First-principles data

At the r2SCAN+rVV10 level, thallium bismuth sulfide [R-3m] shows a one-dimensional rms displacement of Tl atoms at 298 K of 0.152 angstrom, a one-dimensional rms displacement of Bi atoms at 298 K of 0.110 angstrom and a one-dimensional rms displacement of S atoms at 298 K of 0.114 angstrom. According to r2SCAN, Pa3PdSn3Tc2 [P-62m] has a density of 11.68 g cm⁻³, an E_hull (compound itself excluded from the hull) of 38 meV atom⁻¹, an atomization energy per atom of 5.51 eV per atom and a DOS(EF) of 0.89 per eV per atom. According to r2SCAN+U shifted to the HSE06 gap, Li4O10V5 [P1] has a 589 nm refractive index along an indicatrix axis inclined at 35° to a of 2.19, a refractive index n at 25° from [010] (λ = 589 nm) of 2.33 and a refractive index at 26° from [001] at a wavelength of 589 nm of 2.99. According to r2SCAN, Ba3ScSb2O9 [P-3m1] has a real part of the dielectric function at 633 nm of 3.8 and an ε″(633 nm) of 1.7. According to r2SCAN+rVV10, Ca2F2O2 (001) [C2/m] has a surface formation energy of 0.6 J m-2. According to r2SCAN, Cu4Sn4Zr3 [Immm] has a bare Drude plasma energy of 3.10 eV, a smallest principal Drude plasma energy ħω_p of 2.93 eV, a lowest plasmon energy ħω_pl of 15.01 eV, a solar absorptance of an opaque sample of 48 %, a luminous transmittance of a 10 nm thick film of 18 % and a spectral width of the indefinite-permittivity range of 0.00 eV. At the r2SCAN level, LaNi5Si3 [Cmcm] shows a shear modulus μ of 72.3 GPa, a Young's modulus of 189 GPa, a transverse contraction ratio of 0.30, a density of 6.84 g cm⁻³, a bulk modulus (K) of 161 GPa and a universal anisotropy of 0.56. According to r2SCAN, silicon triboride [Imma] has a shear modulus μ of 139 GPa, a Young's modulus of 325 GPa, a transverse contraction ratio of 0.17, a density of 2.47 g cm⁻³, a bulk modulus (K) of 162 GPa and a universal anisotropy of 0.06. In experiments on it, the density is 2.52 g/cm³ (orthorhombic). According to r2SCAN+rVV10, (NH4)4(UO2)2(C2O4)3(SCN)2·2H2O [P-1] has a hull distance of 74 meV atom⁻¹, an atomization energy per atom of 4.79 eV per atom, a density of 2.93 g cm⁻³ and a ΔHf (incl. SOC) of -1.100 eV per atom. At the r2SCAN+rVV10 level, a random substitutional alloy of Hg0.733Ti0.267Se [F-43m] (remark: The cell didn't keep the structure that is given, since its atoms moved up to 1.5 Å from their sites, so its values are those of a distorted form) shows a mean absolute spin magnetic moment within Ti atomic spheres of 1.01 μB. According to r2SCAN, As2La3Pt4 [C2/m] has a plasma energy of 3.11 eV, a Fermi-surface rms average of vF of 4.97 ×10⁵ m/s, a ρ0λ product of 26.2 ×10⁻¹⁶ Ω m², a min. plasma freq. of 1.16 eV, a largest principal plasma frequency of 4.65 eV and a resistivity × MFP along the best axis of 12.0 ×10⁻¹⁶ Ω m². At the r2SCAN+rVV10 level, SrN2O6(111) on hexagonal MoTe2(0001) shows an interfacial work of separation of 0.20 J m-2, a shortest interatomic distance across the interface of 3.33 angstrom and an interface dipole potential of 0.04 eV.